[r²SCAN+U] PuAc2Cs2O6 (No. 12): saturation magnetization = 0.18 T